DFT results

crystal & space group & system & experimental value & theory & remark & result \\
\hline
Co2MgLa & Pmma & double counting: fixed, bands: pbesol, kelvin: 600 & - & PBEsol+DMFT at 600 K with a fixed double counting, paramagnetic & - & paramagnet's gap by DMFT 0.0 eV; mass enhancement by DMFT 1.93; electronic heat capacity coefficient γ by DMFT, per formula unit 46.8 mJ/(mol K²); paramagnet's largest lasting local moment along one axis by DMFT 0.68 μB; largest instantaneous local moment along one axis by DMFT 1.54 μB \\
Mg2GeSe4 & Pnma & - & band gap 2.02 eV (orthorhombic, single crystal) & HSE & - & theoretical band gap 2.43 eV \\
HfHTeBr & R3m & - & - & r2SCAN+rVV10 & - & energy above hull 0.0 meV/atom; cohesive energy 4.30 eV/atom; density 7.72 g/cm³; formation energy with spin-orbit coupling -1.037 eV/atom \\
Rh5Mo & Cmmm & - & - & r²SCAN & - & bulk modulus 283 GPa \\
UCeBr2Cl4 & Pm & - & - & r2SCAN+U & - & formation energy -2.36 eV/atom \\
GaY5Se4 & I4/m & - & - & r²SCAN & - & band centre from the Fermi level (filled shells, Se 4p) -4.95 eV \\
Zr5Ge3O & P63/mcm & - & - & r²SCAN & - & formation energy -1.39 eV/atom \\
RbCs2As & P63/mmc & - & - & r2SCAN+rVV10 & - & energy above hull 0.0 meV/atom; cohesive energy 1.82 eV/atom; density 3.95 g/cm³ \\
V2PdS4 & P-1 & - & - & r²SCAN & - & magnetic moment 0.00 μB/atom \\
ZnCuPtMg3Y3 & P-6 & - & - & r²SCAN & - & field gradient Vzz (Y) 4.06 ×10²¹ V/m²; field gradient's asymmetry (Y) 0.06; field gradient Vzz (Mg) -0.25 ×10²¹ V/m²; field gradient's asymmetry (Mg) 0.71; quadrupole coupling size (Mg) 1.22 MHz; highest NQR line (Mg) 0.339 MHz \\
Fe2Y3Si3 & Cmcm & - & - & r²SCAN & metallic, and in good metals electrons carry most of the heat & bulk over shear modulus 1.35; longitudinal sound speed 6.02 km/s; transverse sound speed 3.67 km/s; mean sound speed 4.06 km/s; Debye temperature 454 K; minimum lattice thermal conductivity 1.0 W/(m K) \\
Pt9Co2Cr & P4/mmm & - & - & r2SCAN+SOC & - & orbital moments (spins along c, Cr) 0.095 μB; orbital moments (spins along a, Cr) 0.116 μB \\
Gd0.75Bi0.25VO4 & I41/amd & random solid solution & - & r²SCAN & - & mixing energy 0.9 meV/atom; interaction parameter 0.030 eV per shared site; net spin moment 0.00 μB/atom; density 5.68 g/cm³; volume above Vegard's law 0.0 % \\
Hf2NbV3N6 & P3m1 & - & - & TM & doubtful: it includes the strain energy of another functional's geometry & formation energy -1.31 eV/atom \\
ZnMgS2 & I-42d & at 4 GPa & - & r²SCAN & - & lowest optical phonon at the zone centre (negative if imaginary) 97.15 cm⁻¹; mean electronic relative permittivity 4.530; long-wavelength refractive index (mean over directions) 2.128; birefringence (extraordinary less ordinary index) 0.015 \\
Ra3Rb2Br8 & C2/m & - & - & r2SCAN+rVV10 & - & formation energy -2.21 eV/atom \\
RuCu2Al7 & P4/mnc & (110) surface & - & r²SCAN & - & surface energy 1.42 J/m2 \\
CuAl2Si2O7F2 & Pnma & neutral Si vacancy, Si-rich & - & r²SCAN & - & change of net moment 0.0 μB \\
CuCa3Sr & Pm-3m & - & - & r²SCAN & - & interband ε2 (3 eV) 2.3; interband ε2 (5 eV) 2.5 \\
Ba4Sb6O19 & I23 & small hole polaron & - & r²SCAN & - & trapping energy 0.92 eV; level above valence band 1.86 eV; distortion energy 0.94 eV \\
TiMn2Si & P4/mmm & - & - & r²SCAN & - & formation energy -0.38 eV/atom \\
α-titanium sesquioxide & - & - & - & PBEsol+DMFT at 600 K with a fixed double counting & - & magnetic ions' share of the states at the poorer edge of the gap by DMFT, taken as 0 if there is no gap or a wide band sets it 0.00 % \\
SnSbBS4 & P21 & - & - & r2SCAN and r2SCAN+rVV10 & signs depend on the cell's orientation & Pockels coefficient (r12) -10.7 pm/V; Pockels coefficient (r22) -2.93 pm/V; Pockels coefficient (r52) 2.44 pm/V; Pockels coefficient (r61) -1.92 pm/V; Pockels coefficient (r43) -0.69 pm/V; Pockels coefficient (r63) 0.53 pm/V \\
MgCd2ZnSe4 & I-4 & electrons & - & HSE06+SOC & - & Seebeck coefficient at 900 K (doping 1e+18 per cm³) -398 μV/K; Seebeck coefficient at 900 K (doping 1e+19 per cm³) -209 μV/K; Seebeck coefficient at 900 K (doping 1e+20 per cm³) -72 μV/K \\
ZnScGaO4 & R3m & at 300 K & - & r²SCAN & - & cubic forces at classical thermal displacements percent of harmonic 16; four phonon percent of heat carrying phonons scattering 7; tunnelling percent of conductivity 2 \\
NaInGeSe4 & I-4 & - & - & r2SCAN+rVV10 & - & mean Bader basin volume (Na) 10.5 Å³; mean Bader basin volume (In) 21.0 Å³; mean Bader basin volume (Ge) 15.2 Å³; mean Bader basin volume (Se) 36.5 Å³ \\
Ti5Ge3 & P63/mcm & - & - & r²SCAN & - & percent change of axes for 1 percent of volume (a) 0.30; percent change of axes for 1 percent of volume (c) 0.39 \\
Sr2GeTe2S2 & P21/m & - & - & r2SCAN+rVV10 & without LO-TO splitting & highest zone-center phonon 388 cm-1 \\
PtRh4Ca2B4 & Fmmm & - & - & r²SCAN & - & mean Bader charge (Ca) 1.43 e; mean Bader charge (Rh) -0.45 e; mean Bader charge (Pt) -0.90 e; mean Bader charge (B) -0.04 e \\
GeBPO5 & P21/c & no spin & - & r2SCAN+rVV10 & - & density 3.18 g/cm³; cohesive energy 5.71 eV/atom \\
scandium sesquichloride (Sc2Cl3) & C2/m & - & - & r2SCAN+rVV10 & - & energy above hull 0.0 meV/atom; cohesive energy 4.56 eV/atom; density 2.75 g/cm³ \\
Mg2BrCl3 & R-3m & - & - & r2SCAN+rVV10 & - & energy above hull 5 meV/atom; cohesive energy 3.60 eV/atom; density 2.78 g/cm³ \\